DFT results

Ti₃₃N₃₈ (P4/mmm)
functional: r2SCAN
ΔHf: -1.7 eV atom⁻¹

K₃Tl₂InO₆ (C2/m)
functional: LDA
calculated band-gap energy: 1.2 eV

NaCm₃SiS₇ (P6₃)
functional: r2SCAN
electric field gradient (EFG) Vzz at sodium nuclei: 0.47 ×10²¹ V/m²
ηQ(Na): 0.00
Na quadrupolar coupling magnitude: 1.19 MHz
max. NQR freq. (Na): 0.593 MHz
electric field gradient (EFG) Vzz at silicon nuclei: -0.98 ×10²¹ V/m²
ηQ(Si): 0.00

Ca(N2H4)2(BH4)2 (C2/m)
functional: r2SCAN+rVV10
valence-band hole effective mass at an angle of 22° to c: 2.2 m_0
hole effective mass along the b axis: 2.7 m_0
m*h (14° off [101]): 6.2 m_0

Ba₈RhPt₂ (C2/m)
functional: r2SCAN+rVV10
mean Ba Bader volume: 48.1 Å³
mean Rh Bader volume: 40.4 Å³
mean Pt Bader volume: 43.3 Å³

MgPb₂I₆ (C2/m), 2D sheet, 3L
functional: MACE-MPA-0+D3(BJ) (machine-learned potential)
energy of cleavage: 0.2 J/m²

vanadium aluminum carbide MAX phase
functional: MS2
near-Fermi-level density of states (DOS, window half-width ≈ 0.4 eV): 0.543 states/eV per atom

Rb₅AtCl₄ (C2/m)
functional: r2SCAN+rVV10
volume per atom: 38 A^3/atom